Formula; Space group; System; Functional; Result; experiment
InAl3N4; Amm2; +1.5% biaxial strain in the (001) plane; PBEsol; mean atomic volume 11.8 Å³/atom; -
In₂NpBr₄Cl₂; C2/m; -; r2SCAN+rVV10; "me* (DOS) 8.8 m_0; Nc at 300 K 6.5e+20 cm⁻³; gap to the next-higher conduction band in the same spin channel 0.00 eV; energy distance to the bottom of the conduction band of opposite spin 0.58 eV; valence-band hole effective mass 2.1 m_0; m*_DOS,h 1.9 m_0"; -
BaO; P6₃/mmc; -; r2SCAN+rVV10; Ba–O nearest-neighbor distance 2.61 Å; -
cubic Na₃Sb; -; (001)-plane biaxial strain: +2.25%; GLLB-SC; calculated energy band gap 2.00 eV; Na3Sb (hexagonal, Na3As type, P63/mmc): band gap = 1.1 eV (n-type)
Zr4SiN5; R-3m; -; BEEF-vdW; formation energy -1.20 eV/atom; -
SrPd₂GaSb; P4/nmm; -; r²SCAN; density of states at the Fermi level with spin-orbit coupling 0.59 per eV per atom; -
chalcopyrite CuGaSe₂; I4̄2d; -; r2SCAN+D4; B0 73 GPa; bulk modulus = 71 GPa (chalcopyrite)
TiSnSe₃; Pnma; -; r2SCAN+rVV10; calculated energy band gap 0.23 eV; -